r2SCAN+U+rVV10 predicts that TlBiFeO3Br in P4/nmm has a magnetic moment per formula unit of 0.00 μB.
r²SCAN predicts that Ge3As2P in C2/m has a magnetic moment per formula unit of 0.00 μB.
r²SCAN predicts that BaB4O7 in R32 has a magnetic moment per formula unit of 0.00 μB.
r²SCAN gives Mn2CoGa in Fm-3m a magnetic moment per formula unit of 8.50 μB.